First-principles data

[r2SCAN meta-GGA] SrAu₅Zn₂ (space group Immm, no. 71): average QTAIM charge of Sr = 1.49 e, average QTAIM charge of Au = -0.49 e, average QTAIM charge of Zn = 0.47 e